Simulation summary

Crystal	Space group	Case	Method	Result
Rb2Cr3F9	P1	-	r2SCAN+U	mean atomic volume 14.8 Å³ per atom
V2Re2NiBe7	P-3m1	-	r2SCAN	total magnetic moment per atom 0.00 Bohr magnetons per atom
LiHgN	F-43m	-	LDA	min. optical phonon freq. at Γ (imag. as negative) 147.3 cm-1
Cs₄UO₅	I4, tetragonal	-	PBEsol	total magnetic moment per atom 0.00 Bohr magnetons per atom
Y6NiTe2	P-62m	-	PBE	mass density 5.84 g/cc; energy above the convex hull of competing phases 7 meV per atom; cohesive energy per atom 4.58 eV per atom; total DOS at the Fermi energy 1.26 per eV per atom
SrAlO(BO₃)	P2₁2₁2₁, orthorhombic	compare: mixture	LDA	V_LDA 10.83 Å³ per atom; E_f (LDA) -3.205 eV per atom
Sr₃Pd₁₃Sb₂	P4/mmm, tetragonal	-	r2SCAN	mass density 9.28 g/cc; energy above the convex hull of competing phases 114 meV per atom; cohesive energy per atom 3.98 eV per atom; total DOS at the Fermi energy 0.27 per eV per atom
YBaCuFeO5	P4mm	-1.5% biaxial strain in the (001) plane	PBE	total magnetic moment per atom 0.50 Bohr magnetons per atom
NaLiGa2S4	I-4	-	r2SCAN	enthalpy of formation -1.14 eV per atom
KFeAs2O7	P21	-	r2SCAN+U	mean atomic volume 13.9 Å³ per atom
Ti3FeBe3Si2	P-62m	-	PBE	shear modulus of elasticity 100 GPa; Young's modulus 243 GPa
Ba₃SnS₄	Pm3̄m, cubic	-	HSE06	calculated lowest direct bandgap 1.40 eV